Q: What does r²SCAN give for intermetallic LaNi2In2 (310) in C2/m (remark: on (310), O next to La, H to La and Ni)?
A: The r2SCAN activation energy for dissociation of adsorbed H2O is 0.45 eV and the r2SCAN TS energy for H2O dissociation relative to the gas-phase molecule and clean surface is -0.271 eV.

Task: estimate the r²SCAN result for the (210) surface of VNiSi in Pnma (remark: on (210), O next to V, H to Ni and V).
Answer: r2SCAN activation energy for dissociation of adsorbed H2O 0.82 eV, dissociative chemisorption energy of H2O with fragments on neighbouring sites at the r²SCAN level -1.69 eV and r2SCAN TS energy for H2O dissociation relative to the gas-phase molecule and clean surface -0.054 eV

Task: estimate the r²SCAN result for intermetallic W3Re (001) in Cmmm (remark: on the W side of (001), next to W).
Answer: r2SCAN activation energy for dissociation of adsorbed H2O 0.50 eV, r2SCAN TS energy for H2O dissociation relative to the gas-phase molecule and clean surface -0.12 eV and dissociative chemisorption energy of H2O with fragments on neighbouring sites at the r²SCAN level -1.93 eV

Task: estimate the r²SCAN result for MgGa2SiAs4 (102) in I-42m (remark: on (102), O next to Ga, H to As).
Answer: r2SCAN activation energy for dissociation of adsorbed H2O 0.64 eV, dissociative chemisorption energy of H2O with fragments on neighbouring sites at the r²SCAN level -0.70 eV and r2SCAN TS energy for H2O dissociation relative to the gas-phase molecule and clean surface -0.457 eV